Ca4AuSn8 (Pmm2) was studied in DFT-r2SCAN, where its first-neighbor distance r(Au–Sn) equals 2.65 Å, its dNN(Sn–Sn) equals 2.92 Å, its first-neighbor distance r(Ca–Sn) equals 3.21 Å and its first-neighbor distance r(Ca–Au) equals 3.39 Å.